Compound & Space group & Theory & r2SCAN phonon-limited temperature coefficient of resistivity α at 300 K with any correction for spin-orbit coupling [% per K] \\
\hline
BaPd2Sn & Pmmn & Ziman's formula (on r2SCAN's electron-phonon coupling, with PBEsol's spin-orbit correction) & 0.342 \\
Zr$_{3}$Hg & Pm$\bar{3}$n & Ziman's formula (on r2SCAN's electron-phonon coupling, with PBEsol's spin-orbit correction) & 0.357 \\
NbW$_{2}$B$_{4}$ & Immm & Ziman's formula (on r2SCAN's electron-phonon coupling, with PBEsol's spin-orbit correction) & 0.413 \\